Computed values

CrNi5C2N2 (space group Cm) was studied in PBEsol, where its unit cell volume (20 atoms) equals 170.5 Å³. Within optB86b-vdW, B2 ScCd (space group Pm-3m) is found to have a unit cell volume (Z = 1) of 43.04 Å³ and a volume per atom of 21.52 Å³.